{"formula": "CaHfGeO5", "sg": "C2/c", "xc": "PBE", "conventional cell volume [Å³]": 439.4, "number of formula units Z": 4}
{"formula": "tetragonal Zn-Al compound ZnAl", "sg": "#123", "xc": "r2SCAN", "conventional cell volume (2 atoms) [Å³]": 30.60, "volume per atom [Å³]": 15.30}
{"formula": "hexagonal Dy3CuGeSe7", "sg": "#173", "xc": "r2SCAN", "conventional cell volume (24 atoms) [Å³]": 559.4, "volume per atom [Å³]": 23.31}
{"formula": "monoclinic ordered In2Si1.5Ge0.5O7", "sg": "#6", "xc": "PBEsol", "conventional cell volume [Å³]": 264.3, "number of atoms in the cell": 22}
{"formula": "trigonal Ga2Al4As5P", "sg": "#156", "xc": "r2SCAN", "conventional cell volume [Å³]": 269.1, "number of formula units Z": 1, "volume per atom [Å³]": 22.43}
{"formula": "tetragonal Ru-Rh compound RuRh8", "sg": "#139", "xc": "MACE-MPA-0 (machine-learned potential)", "conventional cell volume (18 atoms) [Å³]": 254.4}
{"formula": "tetragonal lutetium manganese oxide Lu3Mn2O7", "sg": "#139", "xc": "PBE+U", "conventional cell volume [Å³]": 291.1, "number of formula units Z": 2}
{"formula": "monoclinic C4HN5", "sg": "#14", "xc": "r2SCAN+D3(BJ)", "conventional cell volume (40 atoms) [Å³]": 489.9, "volume per atom [Å³]": 12.25}
{"formula": "SrCaGe", "sg": "Pnma", "xc": "r2SCAN", "conventional cell volume (Z = 4) [Å³]": 365.6}
{"formula": "LiH2I", "sg": "Pmmn", "xc": "r2SCAN+D3(BJ)", "conventional cell volume [Å³]": 162.1, "number of atoms in the cell": 8, "volume per atom [Å³]": 20.27}
{"formula": "monoclinic TaOCl2", "sg": "#12", "xc": "r2SCAN+rVV10", "conventional cell volume [Å³]": 318.1, "number of atoms in the cell": 16}
{"formula": "rhombohedral Sc2AsSe", "sg": "#166", "xc": "r2SCAN", "conventional cell volume (hexagonal axes, 12 atoms) [Å³]": 246.1}
{"formula": "tetragonal ordered Ga0.5Al0.5N", "sg": "#123", "xc": "PBEsol", "conventional cell volume (4 atoms) [Å³]": 35.50}
{"formula": "orthorhombic dysprosium cobalt oxide Dy3CoO6", "sg": "#36", "xc": "r2SCAN", "conventional cell volume (40 atoms) [Å³]": 526.4, "volume per atom [Å³]": 13.16}
{"formula": "tetragonal Ta-Pd-Cu compound TaPd2Cu", "sg": "#139", "xc": "PET-OMat-S (machine-learned potential)", "conventional cell volume (8 atoms) [Å³]": 119.0}
{"formula": "tetragonal Cs-Au-Cd compound CsAu2Cd2", "sg": "#139", "xc": "r2SCAN+rVV10", "conventional cell volume [Å³]": 270.1, "number of formula units Z": 2}